Computed values

## BaPt2CuAgAu in Cccm, 1 + 1 superlattice
DFT-r2SCAN results
average bond length from Ag to its 8 closest atoms: 2.859 Å